DFT results

crystal, space group, system, method, result
Mg3P2, "P4_2/nmc, no. 137", Li at the Mg position, "r2SCAN, against HSE06's band edges", "defect's acceptor level, above the valence-band top 0.62 eV; defect's deepest level, from the nearer band edge 0.62 eV; peak energy of the acceptor's emission 1.16 eV; defect's classical barrier to capture 1.01 eV"
AlZnAsSe, "R3m, no. 160", Pb at the As position, "r2SCAN, against HSE06's band edges", "defect's acceptor level, above the valence-band top 1.21 eV; defect's deepest level, from the nearer band edge 1.20 eV"
CuAg2PO4, "P1, no. 1", Pd at the Cu position, "r2SCAN, against HSE06's band edges", "defect's acceptor level, above the valence-band top 1.04 eV; defect's deepest level, from the nearer band edge 0.58 eV"
ordered Mg0.25Zn0.75Se, "I-42m, no. 121", Cu at the Mg position, "r2SCAN, against HSE06's band edges", "defect's acceptor level, above the valence-band top 1.30 eV; defect's deepest level, from the nearer band edge 1.30 eV"